{"formula": "ScTi5N4", "sg": "C2/m, #12", "xc": "DFT-r2SCAN", "cell volume V [Å³]": 233.2, "number of formula units Z": 2}
{"formula": "Hg2MgZn7Se2Te8", "sg": "Cm", "xc": "DFT-PBEsol", "cell volume V [Å³]": 1139, "number of formula units Z": 2}
{"formula": "PdCuAsO", "sg": "P4/nmm, #129", "xc": "DFT-PBEsol", "cell volume V (8 atoms) [Å³]": 130.0}
{"formula": "Pt4Se6TeS", "sg": "Cm", "xc": "r²SCAN+D3(BJ)", "cell volume V (24 atoms) [Å³]": 506.2}